Simulation summary

When monoclinic HfVO<sub>4</sub> (space group C2/m, monoclinic) (T/K = 600) is calculated with r2SCAN+U, the frequency below which heat is carried in 100 nm grains (50%) is 69 cm-1 and the frequency below which heat is carried in 100 nm grains (90%) is 414 cm-1.
When orthorhombic Ca<sub>5</sub>Al<sub>2</sub>P<sub>6</sub> (space group Pbam, orthorhombic) (T/K = 600) is calculated with r2SCAN meta-GGA, the frequency below which heat is carried in 100 nm grains (50%) is 80 cm-1 and the frequency below which heat is carried in 100 nm grains (90%) is 190 cm-1.
When rhombohedral Mg<sub>2</sub>CoZn<sub>3</sub> (space group R-3m, rhombohedral) is calculated with r2SCAN, for the best-conducting or the mean polarisation (remark: above a zero of ε1 at 1.19 eV that is too damped to count), the energy of the lowest plasmon for the best-conducting or the mean polarisation is 13.07 eV.
We ran r2SCAN meta-GGA on monoclinic SrPdAu<sub>11</sub> (space group C2/m, monoclinic) and found that its states at the Fermi level is 0.27 per eV per atom.
We ran r2SCAN+rVV10 on an Ag(111) (Fm-3m)/Pt<sub>3</sub>Ge(101) (I4/mcm) stack and found that its work of separation is 2.74 J/m², its shortest distance across is 2.75 Å and its contact potential is -0.717 eV.
When orthorhombic K<sub>2</sub>Ni<sub>3</sub>Se<sub>4</sub> (space group Fmmm, orthorhombic) is calculated with r2SCAN meta-GGA, the nearest neighbours (Ni–Se) is 2.32 Å and the nearest neighbours (K–Se) is 3.49 Å.
We ran a dielectric-dependent hybrid+SOC on a Ba<sub>x</sub>Pb<sub>1−x</sub>SnO<sub>3</sub> (x = 0.5)/SrZr<sub>x</sub>Hf<sub>1−x</sub>O<sub>3</sub> (x = 0.75) heterostructure on Ba<sub>0.5</sub>Pb<sub>0.5</sub>SnO<sub>3</sub>(001) and found that its hole barrier from the first layer into the second is 0.378 eV, its theoretical first layer's gap is 3.025 eV and its theoretical second layer's gap is 6.032 eV.
When cubic SmAuO<sub>3</sub> (space group Pm-3m, cubic) is calculated with PET-OMat-S (machine-learned potential), the volume is 14.1 Å³/atom.
When MgTiTe (space group P3m1) is calculated with r2SCAN+rVV10, the magnetic moment is 0.07 μB/atom.
We ran r2SCAN meta-GGA on hexagonal SrRh<sub>2</sub>Ga<sub>9</sub> (space group P6/mmm, hexagonal) and found that its unscreened plasma energy of free electrons is 3.31 eV, its least unscreened plasma energy over polarisations is 3.06 eV, its lowest plasmon is 14.32 eV, its plasmonic quality −ε1/ε2 at 633 nm is 0.10, its sunlight absorbed by an opaque piece is 40 % and its daylight through a 10 nm film is 13 %.
When monoclinic In<sub>5</sub>S<sub>5</sub>Cl (space group P2<sub>1</sub>/m, monoclinic) is calculated with HSE06 hybrid DFT, the theoretical band gap is 1.93 eV.
We ran r2SCAN meta-GGA on tetragonal NbMn<sub>4</sub>P<sub>2</sub> (space group P4<sub>2</sub>/mnm, tetragonal) and found that its mean interband ε2 from 800 to 2500 nm is 48.
We ran DFT (PBEsol) on tetragonal ZrTa<sub>2</sub>Fe<sub>3</sub> (space group P4/mmm, tetragonal) (AFM, alternating (110) planes) and found that its magnetic moment is 0.00 μB/atom.
We ran r2SCAN meta-GGA on triclinic sodium orthosilicate (space group P-1, triclinic) and found that its nearest neighbours (Si–O) is 1.64 Å and its nearest neighbours (Na–O) is 2.26 Å.
We ran r2SCAN meta-GGA on monoclinic ZnSc<sub>8</sub>Hf<sub>6</sub>N<sub>15</sub> (space group C2/m, monoclinic) and found that its density is 8.28 g/cm³, its energy above competing phases is 46 meV/atom, its cohesive energy is 6.78 eV/atom and its states at Fermi level is 0.19 per eV per atom.
When orthorhombic CaNi<sub>2</sub>O<sub>3</sub>(O<sub>2</sub>) (space group Pmmn, orthorhombic) (T/K = 600) is calculated with r2SCAN+U, the lattice thermal conductivity (a) is 5.4 W/(m K), the lattice thermal conductivity (b) is 5.8 W/(m K) and the lattice thermal conductivity (c) is 2.0 W/(m K).
When the Ga(2p) photoemission peak of orthorhombic SrGaO(BO<sub>3</sub>) (space group Pccn, orthorhombic) (reference: gallium, in space group 64) is calculated with r2SCAN meta-GGA, the binding energy from the valence band top is 1115.43 eV, the binding energy shift is -0.97 eV, the initial state part of the shift is -3.49 eV and the screening part of the shift is 2.52 eV.
When a Ge<sub>Si</sub> center in glassy Si<sub>42.86</sub>N<sub>57.14</sub> is calculated with HSE06 hybrid DFT (remark: this method missed its lab check in oxides; a learned potential made the glass; only 3 of 6 sites gave a value), the standard deviation over sites of the vertical level above valence band (charge +1 to 0) is 0.03 eV.
When SrPd2InSn (space group P21/m) is calculated with r2SCAN meta-GGA, the interband ε2 (3 eV) is 5.7 and the interband ε2 (5 eV) is 5.2.
When cubic ScHfPdCu (space group F-43m, cubic) is calculated with r2SCAN meta-GGA, the electrons per atom (filled shells, Sc 3d) is 1.8, the band centre from the Fermi level (filled shells, Sc 3d) is -2.36 eV, the electrons per atom (filled shells, Hf 5d) is 3.1, the band centre from the Fermi level (filled shells, Hf 5d) is -2.45 eV, the electrons per atom (filled shells, Pd 4d) is 9.2 and the band centre from the Fermi level (filled shells, Pd 4d) is -4.05 eV.
We ran r2SCAN meta-GGA on monoclinic Sr<sub>2</sub>Rh<sub>2</sub>As (space group C2/c, monoclinic) and found that its formation energy is -0.70 eV/atom.
When tetragonal La<sub>2</sub>RhAuC (space group P4/mmm, tetragonal) is calculated with r2SCAN meta-GGA, the mean interband ε2 from 800 to 2500 nm is 21.
We ran r2SCAN meta-GGA on tetragonal ordered BeTe<sub>0.5</sub>Se<sub>0.5</sub> (space group P-4m2, tetragonal) and found that its mean Bader basin volume (Be) is 2.7 Å³, its mean Bader basin volume (Te) is 40.0 Å³ and its mean Bader basin volume (Se) is 34.1 Å³.
When orthorhombic WSiO<sub>4</sub> (space group Pmmm, orthorhombic) (Pmm2 ordering, 50% unlike pairs) is calculated with CHGNet 0.3.0 (machine-learned potential) (remark: doubtful: a label or description may not fit the structure that was computed), the energy relative to the I41md order is 26.52 meV/atom.
We ran r2SCAN+SOC on monoclinic BaCaSiO<sub>4</sub> (space group P2<sub>1</sub>/m, monoclinic) and found that its valence spin splitting is 0.00 meV, its valence spin splitting coefficient α is 0.00 eV Å, its conduction spin splitting is 0.00 meV and its conduction spin splitting coefficient α is 0.00 eV Å.
When tetragonal VPt<sub>6</sub>In (space group P4/mmm, tetragonal) is calculated with r2SCAN meta-GGA, the formation energy is -0.51 eV/atom.
We ran r2SCAN and r2SCAN+rVV10 on tetragonal mercury indium selenide (space group I-4, tetragonal) and found that its highest polar longitudinal frequency is 231 cm-1.
When monoclinic RaP<sub>3</sub> (space group P2<sub>1</sub>/c, monoclinic) is calculated with r2SCAN+rVV10, the formation energy is -0.78 eV/atom.
When triclinic C<sub>11</sub>H<sub>6</sub>O<sub>4</sub> (space group P-1, triclinic) is calculated with r2SCAN+rVV10, the formation energy is -0.32 eV/atom.
When monoclinic disodium cyanamide (space group C2/m, monoclinic) is calculated with r2SCAN shifted to the HSE06 gap, the refractive index at long wavelengths is 1.71, the electronic permittivity is 2.94, the refractive index at 589 nm is 1.75, the birefringence at long wavelengths is 0.538, the birefringence at 589 nm is 0.580 and the Abbe number is 33.
When BiP5 (space group P21/m) is calculated with HSE06+SOC, the undoped Seebeck coefficient (300 K) is -21 μV/K, the undoped Seebeck coefficient (600 K) is -15 μV/K and the undoped Seebeck coefficient (900 K) is -8 μV/K.
We ran r2SCAN meta-GGA on Ni15Zn4Al (space group P4/mmm) and found that its largest atomic moment is 0.54 μB, its magnetisation is 0.36 T, its size of the spin polarisation at Fermi level is 61 % and its lead of parallel spins over the best other order is 14 meV per magnetic atom.